DFT results

compound  space group  case  functional  remark  result  experimental value
cobalt iron nitride (CoFeN2)  #160  -  r2SCAN  -  unscreened plasma energy of free electrons 2.70 eV; lowest plasmon 17.98 eV; sunlight absorbed by an opaque piece 44 %; daylight through a 10 nm film 24 %; mean interband ε2 from 800 to 2500 nm 32  -
palladium copper germanide (PdCu14Ge)  #38  -  r2SCAN  -  states at the Fermi level 0.32 per eV per atom  -
calcium platinum tin oxide (Ca2PtSnO6)  #14  substitutional fluorine on the oxygen site, 4e position (0.14, 0.2, 0.45), grown under conditions most conducive to this defect  r2SCAN with HSE06 band edges  further charges may be stable  formation energy with Fermi level at valence band top (charge +1) 0.09 eV; formation energy with Fermi level at valence band top (charge 0) 2.03 eV  -
Ca5NbN5  Cm  -  r2SCAN shifted to the HSE06 gap  -  calculated onset above band gap 0.16 eV; onset of direct absorption at 10 per μm 2.29 eV; direct absorption at 589 nm 5.3 per μm; efficiency of an ideal solar cell 0.5 μm thick by direct absorption 25.6 %  -
HfTiN2  P4/mmm  -  r2SCAN  -  phonon-limited resistivity at 300 K 23 μΩ cm  -
SiO2  Cc  -  HSE06+BSE  -  binding energy of the lowest direct exciton 1.434 eV; refractive index at 589 nm with excitons 1.552  refractive index 1.47 (tridymite, at 589 nm, average over directions); SiO2 (α-quartz, P3121): exciton binding energy 0.6 eV (single crystal, approximate, absorption edge minus first exciton peak)
yttrium vanadium selenide (YVSe4)  #2  -  r2SCAN+rVV10  -  energy above hull 119 meV/atom; cohesive energy 4.59 eV/atom; density 4.58 g/cm³  -
strontium copper mercury fluoride (SrCuHg2F8)  #2  -  r2SCAN  -  formation energy -2.3 eV/atom  -
VW3  Pm-3n  (211) surface  r2SCAN  -  work function 4.4 eV  -
Y2AsSe  #123  -  r2SCAN  -  resistivity times mean free path along worst axis 18.2 ×10⁻¹⁶ Ω m²  -
hafnium nickel antimonide (Hf6NiSb2)  #189  -  r2SCAN  -  electron phonon coupling lambda 0.36; three lowest branches share of lambda 28 %; superconducting temperature 0.00 K; superconducting temperature anisotropic 0.13 K; Sommerfeld coefficient with phonon enhancement 16 mJ/(K² mol of formula units); states of both spins at Fermi level 0.56 per eV per atom  -
CuSc5Se6S2  #160  -  HSE06  -  calculated smallest direct gap 1.995 eV  -
silver boride (Ag3B2)  #2  -  r2SCAN  -  density 8.57 g/cm³; energy above competing phases 101 meV/atom; cohesive energy 4.10 eV/atom; states at Fermi level 0.17 per eV per atom  -
Tb4Ir7Ge6  Im-3m  -  r2SCAN  -  volume 17 Å³/atom  -
CH14CoN11O7  #109  -  r2SCAN+rVV10  -  energy above hull 305 meV/atom; cohesive energy 3.87 eV/atom; density 2.04 g/cm³  -
Zn2TeSe  P3m1  F on Se's site, in the growth that favours it most  r2SCAN+rVV10 with HSE06 band edges  -  formation energy with Fermi level at valence band top (charge +1) 0.66 eV; formation energy with Fermi level at valence band top (charge -1) 2.99 eV  -
PtO2N2  #166  substitutional chlorine on the oxygen site, chemical potentials set by the host's decomposition products  r2SCAN+rVV10 with HSE06 band edges  further charges may be stable  formation energy with Fermi level in mid gap 1.99 eV  -
scandium nickel boride (Sc2Ni6B)  #225  -  r2SCAN  -  density of states within about 0.2 eV of the Fermi level 0.696 states/eV per atom  -
lead tin telluride (PbSnTe2)  #123  free carriers (electrons)  r2SCAN + spin-orbit coupling  The undoped crystal's own electrons and holes change the coefficient by 10 μV/K or more up to 10¹⁹ per cm³ at 300 K, up to 10¹⁹ at 600 K and up to 10²⁰ at 900 K, and the second set's often at heavier doping and lower temperature too. Those values, of which some even have their sign reversed, hang on the gap, and on giving electrons and holes the same relaxation time. r2SCAN usually makes a gap too narrow. HSE06 gives these bands a gap of 0.04 eV  highest power factor over relaxation time (300 K) 13 ×10¹⁰ W/(m K² s); highest power factor over relaxation time (600 K) 54 ×10¹⁰ W/(m K² s); highest power factor over relaxation time (900 K) 110 ×10¹⁰ W/(m K² s)  -
CrUI6  C2/m  -  HSE06  -  sizes of the largest moments within atomic spheres (Cr) 3.67 μB; sizes of the largest moments within atomic spheres (U) 2.10 μB  -
strontium yttrium tantalum oxide (Sr2YTaO6)  #14  (010) face, 8.8 Å slab  HISS+SOC  -  surface ionization energy 7.1 eV  -
platinum gold antimonide (Pt3AuSb8)  #148  -  vdW-DF-C09  -  calculated band gap 0.0 eV  -
intermetallic Mn6Ga5Al  #65  -  PET-OMat-S (machine-learned potential)  -  bulk modulus 100 GPa  -
vanadium oxide (V3O)  #121  -  PET-OMAD-S (machine-learned potential)  -  bulk modulus 162 GPa  -
monolayer MoSi2N4 on Os(0001)  -  -  r2SCAN+rVV10  -  unrelaxed work of separation 0.446 J/m²; spacing 3.437 Å; work function of the contact 5.399 eV; change of vacuum level on adding the sheet -0.896 eV  -
Ag4SeS  #99  -  r2SCAN  -  field gradient Vzz (Ag) -15.7 ×10²¹ V/m²; field gradient's asymmetry (Ag) 0.01; field gradient Vzz (Se) 2.35 ×10²¹ V/m²; field gradient's asymmetry (Se) 0.00; field gradient Vzz (S) -0.85 ×10²¹ V/m²; field gradient's asymmetry (S) 0.00  -
intermetallic BaIr2Cu  #160  (0001) biaxial strain, ε = -1.2%  HSE12s+SOC  -  density of states within about 0.2 eV of the Fermi level 0.763 states/eV per atom; mean Fermi velocity 3.051 10⁵ m/s; energy relative to the unstrained cell 6.976 meV/atom; mean in-plane stress, positive in tension -4.192 GPa  -
RuI3Cl  #63  -  r2SCAN+rVV10  -  volume 31 Å³/atom  -
KTlB2Cl8  R-3  -  r2SCAN+rVV10  -  electron density of states mass 11 m_e; effective density of conduction states at 300 K 8.6e+20 per cm³; distance to the next conduction band 0.13 eV; hole mass 6.8 m_e; hole density of states mass 13 m_e; effective density of valence states at 300 K 1.2e+21 per cm³  -
Ti2V(PO4)3  R-3c  -  r2SCAN+U  -  effective density of valence states at 300 K 2.4e+20 per cm³; distance to the next valence band of its spin 0.01 eV; distance to the valence top of the other spin 0.57 eV  -
intermetallic ZrIrIn5  #123  neutral indium vacancy defect (11-fold site), 28-atom cell, chemical potentials of the pure elements  PBEsol  -  formation energy 0.8 eV  -
o-SiP2  #55  -  HSE06 + spin-orbit coupling  -  undoped Seebeck coefficient (c, 900 K) -886 μV/K  -